Q: What does HSE06 give for the Si vacancy in BaSiO₃ (barium metasilicate) (space group R-3m, #166) (on the 6c site with fractional coordinates (0, 0, 0.38)) (remark: further charges may be stable)?
A: The ε(+2/0) − Ev is 0.32 eV, the Ec − ε(+2/0) is 4.99 eV and the Ec − ε(0/-2) is 4.47 eV.

Task: estimate the r2SCAN with HSE06 band edges result for Zn on In's site in CuZn2InSe4 (space group I-42m) (remark: further charges may be stable).
Answer: ε(0/-1) − Ev 0.23 eV and Ec − ε(0/-1) 1.20 eV